Calculated properties

bixbyite gallium oxide / SevenNet-l3i5 (machine-learned potential) / unit cell volume 832.6 Å³ / number of formula units Z 16
Au2BaGa2Mg in P-3m1, no. 164 / GGA-PBEsol / conventional cell volume (Z = 1) 133.9 Å³ / volume per atom 22.31 Å³
hcp lithium in P63/mmc, no. 194 / r²SCAN+D3(BJ) / volume of the conventional unit cell 40.37 Å³ / number of atoms in the cell 2
ErPtSb in P42/mmc / PET-OMat-S (machine-learned potential) / volume of the conventional unit cell 147.0 Å³ / number of formula units Z 2 / volume per atom 24.50 Å³
Ag2BiIn2 in Cm, no. 8 / GGA-PBEsol / unit-cell volume 224.5 Å³ / number of atoms in the cell 10 / volume per atom 22.45 Å³
Cl8Mg2NaTl in P2/m, no. 10 / r²SCAN / cell volume (Z = 1) 285.8 Å³
NiPd5Pt2 in I4/mmm, no. 139 / r²SCAN / unit cell volume (16 atoms) 234.1 Å³ / volume per atom 14.63 Å³
CoMn2PdSb2 in R3m, no. 160 / GGA-PBE / unit cell volume (hexagonal axes, Z = 3) 326.4 Å³
CoO5RaY2 in Immm, no. 71 / r²SCAN+U / cell volume V 254.2 Å³ / number of formula units Z 2 / volume per atom 14.12 Å³
2H-silicon / GGA-PBE / cell volume V 81.71 Å³ / number of atoms in the cell 4
LaNiSi in I41md, no. 109 / DFT-LDA / unit cell volume (12 atoms) 231.4 Å³ / volume per atom 19.28 Å³
Al2GaP3 in Cmc21, no. 36 / r²SCAN+D3(BJ)-ATM / cell volume (24 atoms) 486.3 Å³
PbSn2Ta9 in C2/m, no. 12 / r²SCAN / unit cell volume (24 atoms) 448.9 Å³
ordered In2S2.5Te0.5 in C2/m, no. 12 / r²SCAN+rVV10 / cell volume (20 atoms) 484.6 Å³
Cu16GeSSe24Sn7Te7Zn8 in Cm, no. 8 / HSEsol / cell volume V 3018 Å³ / number of formula units Z 2
InPS4 in I-4, no. 82 / r²SCAN / unit cell volume (Z = 2) 299.4 Å³